Computed values

[HSE06+D3] Ba5Ta4O15 (space group P-3m1) (remark: of the electrons alone, at long wavelengths): refractive index = 2.06, birefringence = 0.100
[r2SCAN+D3] MoZnO₄ (space group P1̄) (remark: D3 may have made this false; of the electrons alone, at long wavelengths): refractive index = 1.89, birefringence = 0.0615
[r2SCAN] Be3Al2Si6O18 (space group P6/mcc), on the r2SCAN+D4 structure (remark: of the electrons alone, at long wavelengths): refractive index = 1.56, birefringence = 0.00161 [measured: refractive index = 1.59 (beryl, single crystal, at 589 nm, red gem), size of the birefringence = 0.006 (beryl, single crystal, at 589 nm)]
[RPBE] monoclinic NbSmO₄ (remark: of the electrons alone, at long wavelengths): refractive index = 2.13, birefringence = 0.0749
[r2SCAN] scheelite-type MoPbO₄, based on the r²SCAN-rVV10 crystal structure (remark: of the electrons alone, at long wavelengths): refractive index = 2.24, birefringence = 0.0939 [measured: refractive index = 2.4 (wulfenite, at 589 nm, single value), size of the birefringence = 0.12 (wulfenite, single crystal, at 589 nm)]
[r2SCANh] rock salt BaO (remark: of the electrons alone, at long wavelengths): refractive index = 1.93, birefringence = 0.000 [measured: refractive index = 1.98 (at 589.3 nm, 293 K)]
[BLYP] paratellurite (TeO₂) (remark: of the electrons alone, at long wavelengths): refractive index = 2.26, birefringence = 0.131 [measured: refractive index = 2.26 (at 633 nm), size of the birefringence = 0.16 (paratellurite, single crystal, at 589 nm)]